VIr3 [Pm-3m], Ag substituting for V, 1 in 8 / rev-vdW-DF2 / density of states N(E) averaged over approximately EF ± 0.4 eV: 0.709 states/eV per atom
EuC₆ [P6₃/mmc, #194] / DFT (PBEsol) / ρ(300 K): 37.0 micro-ohm cm; vs expt.: resistivity = 50 μΩ cm (stage-1 graphite intercalation compound, in the basal plane, 298 K)